Computed values

| crystal | symmetry | functional | result |
|---|---|---|---|
| AlNbO4 | I41md | DFT (r2SCAN) | unit cell volume (Z = 4) 247.4 Å³; volume per atom 10.31 Å³ |
| Mg3Zn2Te5 | Cm | PET-OMat-S (machine-learned potential) | unit cell volume 650.2 Å³; number of formula units Z 2 |